Calculated properties

[r²SCAN] monoclinic FrSeO2F [No. 11]: hole effective mass at 19° from the c axis = 3.6 m0, effective mass of holes at 19° to the bc-plane normal = 5.8 m0, hole eff. mass (b direction) = 9.0 m0
[r²SCAN] hexagonal BeMoN2 [No. 186]: in-plane (ab) hole effective mass = 0.44 m0, hole effective mass along the c axis = 0.68 m0
[r2SCAN+U+rVV10] monoclinic KAgCo2Cl6 [No. 15]: effective mass of holes at 14° to the bc-plane normal = 4.7 m0, hole eff. mass (b direction) = 7.8 m0, hole effective mass at 14° from the c axis = 8.2 m0
[r2SCAN+rVV10] triclinic C32H36Cl2N4O4Ru [No. 2]: hole mass mh at 3° off the b-axis = 41 m0
[r²SCAN] trigonal RaGaAlO4 [No. 150]: in-plane (ab) hole effective mass = 22 m0, hole effective mass along the c axis = 3.4 m0
[r²SCAN] MgZn2N2 [P-3m1]: in-plane (ab) hole effective mass = 0.84 m0, hole effective mass along the c axis = 3.0 m0
[r²SCAN] monoclinic Ca2Zr3O8 [No. 12]: effective hole mass along a direction 3° from the a axis = 1.7 m0, hole eff. mass (b direction) = 2.7 m0, mh at 3° to the (001) plane normal = 5.6 m0
[r²SCAN] tetragonal YBi2O4Cl [No. 123]: in-plane (ab) hole effective mass = 0.95 m0, hole effective mass along the c axis = 1.4 m0